## LaRhSiP in P4/nmm
TM results
volume per atom: 20 A^3/atom

## La6AgTe8 in R-3
r²SCAN+rVV10 results
volume per atom: 33 A^3/atom

## MnPd2Au2 in C2/m
r2SCAN meta-GGA results
volume per atom: 16 A^3/atom

## ScGaTe2Se in C2/m
r²SCAN+rVV10 results
volume per atom: 29 A^3/atom